DFT results

leiteite (ZnAs₂O₄), H interstitial (Hᵢ)
functional: hybrid DFT (HSE06)
remark: further charges may be stable
transition level above valence band (+1/-1): 3.49 eV
transition level below conduction band (+1/-1): 1.35 eV

tetragonal SrSnO₃ [I4/mcm], (100) slab
functional: DFT (r2SCAN)
surface energy: 1.36 J/m²

CuMn₂P₂N₅ [Cmc2₁]
functional: r2SCAN+rVV10
net magnetic moment: 0.00 μB per atom

MgNi₄In₈ [I4/mmm]
functional: DFT (r2SCAN)
elastic constant (C11): 148 GPa
elastic constant (C12): 77.4 GPa
elastic constant (C13): 59.1 GPa
elastic constant (C33): 129 GPa
elastic constant (C44): 23.6 GPa
elastic constant (C66): 28.3 GPa

MnTi(SO4)3 [R3c]
functional: r2SCAN+U shifted to the HSE06 gap
refractive index at 589 nm (across c): 1.81
refractive index at 589 nm (along c): 1.84

Ti3C2 MXene [P63/mmc]
functional: PBEsol+DMFT at 600 K with a fixed double counting, paramagnetic
paramagnet's gap by DMFT: 0.0 eV
mass enhancement by DMFT: 1.14
electronic heat capacity coefficient γ by DMFT, per formula unit: 3.7 mJ/(mol K²)
largest instantaneous local moment along one axis by DMFT: 1.55 μB
paramagnet's largest lasting local moment along one axis by DMFT: 0.05 μB

Ga₃Al₅O₁₂ [Pm], temperature: 300
functional: Boltzmann equation in PET-MAD, on a structure that the potential relaxed and DFT didn't
share of the lattice thermal conductivity that is tunnelling between modes at 300 K by the Boltzmann equation in a learned potential: 2.51 %
share of the heat-carrying phonons' scattering that is by four-phonon collisions at 300 K by the Boltzmann equation in a learned potential: 3.2 %
free path beyond which half of the heat is carried at 300 K by the Boltzmann equation in a learned potential: 53.2 nm
lattice thermal conductivity along a at 300 K by the Boltzmann equation in a learned potential: 13.30 W/(m K)
lattice thermal conductivity along b at 300 K by the Boltzmann equation in a learned potential: 28.56 W/(m K)
lattice thermal conductivity along c at 300 K by the Boltzmann equation in a learned potential: 16.53 W/(m K)

PdIr2F9 [P321]
functional: DFT (r2SCAN)
mean Bader basin volume (Pd): 16.4 Å³
mean Bader basin volume (Ir): 12.8 Å³
mean Bader basin volume (F): 13.4 Å³

ZrTi2Fe [P4/mmm]
functional: DFT (r2SCAN)
mean Bader basin volume (Zr): 21.9 Å³
mean Bader basin volume (Ti): 13.2 Å³
mean Bader basin volume (Fe): 18.8 Å³

Li₂CdSiSe₄ [I4̄]
functional: r2SCAN50
theoretical smallest direct gap: 6.100 eV

Rb₄SeTe [R3̄m], (112̄0) slab, slab thickness = 5.8 Å
functional: hybrid DFT (HSE06)
theoretical band gap: 2.27 eV

Y₂ZnC [P6₃/mmc]
functional: DFT (r2SCAN)
net magnetic moment: 0.00 μB per atom

UTeI [Pmmn]
functional: r2SCAN+rVV10
field gradient Vzz (Te): 1.98 ×10²¹ V/m²
field gradient's asymmetry (Te): 0.01
field gradient Vzz (I): -10.7 ×10²¹ V/m²
field gradient's asymmetry (I): 0.29
quadrupole coupling size (I): 178 MHz
highest NQR line (I): 52.5 MHz

NaInSn₂I₆ [R3]
functional: r2SCAN+rVV10
mean Bader charge (Na): 0.87 e
mean Bader charge (In): 0.65 e
mean Bader charge (Sn): 0.99 e
mean Bader charge (I): -0.58 e

CoPdAs [F4̄3m], fixed RuPdAs cell
functional: SOGGA
remark: without LO-TO splitting
highest zone-center phonon frequency: 216 cm⁻¹

AgBi₂F₈ [C2/m]
functional: DFT (r2SCAN)
nearest neighbours (Ag–F): 2.20 Å
nearest neighbours (Bi–F): 2.31 Å

Tl₄CaO₃ [Cc]
functional: DFT (r2SCAN)
volume: 25.5 Å³ per atom

beta-CdUO₄, electron carriers
functional: HSE06 with spin–orbit coupling
Seebeck coefficient at 600 K (doping 1e+18 per cm³): -845 μV/K
Seebeck coefficient at 600 K (doping 1e+19 per cm³): -647 μV/K
Seebeck coefficient at 600 K (doping 1e+20 per cm³): -449 μV/K
Seebeck coefficient at 600 K (doping 1e+21 per cm³): -249 μV/K

ZnIn₂SnO₆ [R3], free holes
functional: r2SCAN with spin–orbit coupling
Seebeck coefficient at 900 K (doping 1e+18 per cm³): 895 μV/K
Seebeck coefficient at 900 K (doping 1e+19 per cm³): 697 μV/K
Seebeck coefficient at 900 K (doping 1e+20 per cm³): 499 μV/K
Seebeck coefficient at 900 K (doping 1e+21 per cm³): 301 μV/K

monoclinic AlNbO₄
functional: DFT (r2SCAN)
highest phonon frequency: 1041 cm-1
highest longitudinal phonon frequency at gamma: 1041 cm-1
mean phonon frequency: 435 cm-1
Debye temperature of the mean phonon frequency: 834 K
widest phonon gap: 0 cm-1
zero point energy: 80.9 meV/atom

a-ZrO₂ with a Tl₃Co metal gate
functional: DFT (r2SCAN)
remark: a learned potential made the glass
work function of the parted electrode: 3.56 eV
unrelaxed work of separation: 0.392 J/m²

Mg₂HgSe₃ [Imm2]
functional: r2SCAN+rVV10
shear modulus: 15 GPa
Young's modulus: 42 GPa

cubic SrS(100) deposited on cubic PbTiO₃(100)
functional: r2SCAN+rVV10 with HSE06 band edges
valence offset (film less substrate): 0.656 eV
conduction offset (film less substrate): 1.37 eV

V₂O₅ [C2/c]
functional: DFT (r2SCAN)
density: 2.96 g/cm³
energy above competing phases: 36 meV/atom
cohesive energy: 5.80 eV/atom
lab value: V2O5 (Pmmn): cohesive energy 5.56 eV per atom; V2O5 (rhombic, Pmmn): density 3.357 g/cm³ (291 K)